Calculated properties

Q: What does r²SCAN give for BiGeSbO6 (P312)?
A: The shear modulus is 74.6 GPa, the Young's modulus is 193 GPa, the Poisson ratio is 0.30, the density is 7.23 g/cm³, the hydrostatic bulk modulus is 153 GPa and the universal anisotropy index is 0.68.